Calculated properties

r2SCAN meta-GGA gives La2Mg6Ag (C2/m) a unit cell volume (18 atoms) of 467.8 Å³ and a volume per atom of 25.99 Å³. DFT-LDA gives zinc-blende AlSb a unit cell volume (8 atoms) of 230.5 Å³. PET-OMat-S (machine-learned potential) predicts that InGa5P6 (P3m1) has a unit cell volume (12 atoms) of 261.4 Å³. DFT-LDA gives SmPd2Au3 (Imm2) a unit cell volume (12 atoms) of 211.9 Å³. r2SCAN meta-GGA predicts that BaCN2 (R3c) has a unit cell volume (hexagonal axes, Z = 18) of 1427 Å³. DFT (PBE) predicts that TaNbAsP (Pmm2) has a unit cell volume of 134.4 Å³, a number of formula units Z of 2 and a volume per atom of 16.79 Å³. SevenNet-0 (machine-learned potential) predicts that YbPd2Pt (P4/mmm) has a unit cell volume of 67.91 Å³, a number of atoms in the cell of 4 and a volume per atom of 16.98 Å³. r2SCAN+rVV10 gives SrCaInN (Pmmn) a unit cell volume of 377.4 Å³ and a number of formula units Z of 4.